Calculated properties

With r2SCAN meta-GGA, we obtain for ordered Hf0.5Ti1.5Al (space group P-3m1, trigonal) a formation energy of -0.34 eV per atom. Calculations on Fe2Pt8Zn (space group C2/m, monoclinic) with r2SCAN meta-GGA yield a formation energy of -0.29 eV per atom.